r²SCAN gives NaRhO2 (P63/mmc) a cell volume (Z = 2) of 86.96 Å³ and a volume per atom of 10.87 Å³.
r²SCAN gives Mg3Ni2Fe7O15F (No. 160) a conventional cell volume (hexagonal axes, 84 atoms) of 895.4 Å³.
r²SCAN gives Sr3SiSe (No. 156) a unit cell volume of 173.0 Å³, a number of atoms in the cell of 5 and a volume per atom of 34.61 Å³.
r2SCAN+rVV10 predicts that Ba2Ca2P2O (I4/mmm) has a unit cell volume of 355.9 Å³ and a number of formula units Z of 2.
r2SCAN+rVV10 predicts that K2PtAt6 (No. 139) has a unit-cell volume of 727.4 Å³ and a number of formula units Z of 2.
PBEsol gives pyrite-type RuS2 (No. 205) a unit-cell volume (12 atoms) of 174.0 Å³.
r²SCAN predicts that AgAuLiPO4 (No. 82) has a volume of the conventional unit cell (Z = 2) of 196.9 Å³.
r²SCAN predicts that MgIn5Sn4 (No. 123) has a unit cell volume of 262.3 Å³ and a number of formula units Z of 1.
PBEsol gives B2 W0.5Mo0.5 a cell volume (2 atoms) of 30.99 Å³.
HSE06 predicts that LaBiO4 (No. 15) has a unit cell volume of 353.3 Å³, a number of formula units Z of 4 and a volume per atom of 14.72 Å³.
PBE+U gives Gd3Al5SnO14 (P321) a volume of the unit cell of 282.9 Å³ and a number of formula units Z of 1.
PBEsol predicts that CoAg (No. 187) has a unit cell volume of 27.55 Å³, a number of atoms in the cell of 2 and a volume per atom of 13.78 Å³.